First-principles data

TiAt₂Br (space group #38) was studied in r²SCAN+rVV10, where its E_hull equals 23 meV/atom, its ρ equals 6.39 g/cm^3 and its ΔH_f (incl. SOC) equals -0.834 eV/atom.

Na3LaEr2S6 (space group C2/m) was studied in DFT-r2SCAN (remark: 4f levels left out), where its E_hull equals 10 meV/atom and its ρ equals 4.37 g/cm^3.